compound, symmetry, system, functional, result
Cu3 Sb4 Y3, No. 220, vanadium replacing Cu, r2SCAN with HSE06 band edges, unpaired electron count at charge 0 4; unpaired electron count at charge -1 5
Bi1 Fe1 La1 O6 Zn1, No. 7, -, r2SCAN+U, number of 2p electrons per oxygen atom in filled states 5.0; normalized first moment of the occupied O 2p projected density of states about the VBM -3.03 eV
Ba2 Fe1 O4, No. 14, -, r2SCAN+U, cell volume per atom 17.0 A^3/atom
Pd2AuAgSn4, P-3m1, +0.5% uniaxial strain along [0001], r²SCAN, theoretical band gap 0.00 eV